Calculated properties

According to r²SCAN, the (100) surface of Y3BiO3 [C2/m] (ending in O over YBi, from the bulk band edges) has a VBM depth below vacuum of 2.59 eV.
According to r²SCAN, the (010) surface of NaSc(HPO4)2 [Cc] (ending in HO over 2 O, O, H, half a plane of P, PO, O and HO, from the bulk band edges) has a VBM depth below vacuum of 7.79 eV.